Calculated properties

Task: estimate the r²SCAN result for monoclinic YAcRb$_2$Te$_3$S in Pm.
Answer: conventional cell volume (Z = 1) 307.2 Å³

Q: What does r2SCAN+rVV10 give for monoclinic RuV$_{10}$ in C2/m?
A: The conventional cell volume is 288.1 Å³ and the number of formula units Z is 2.